Computed values

| Crystal | Symmetry | Method | Remark | M_tot [μB per formula unit] |
|---|---|---|---|---|
| Y(HCO2)3 | R3m | r2SCAN | - | 0.00 |
| CoSb2O6 | P42/mnm | B3LYP | in its own antiferromagnetic order | 0.00 |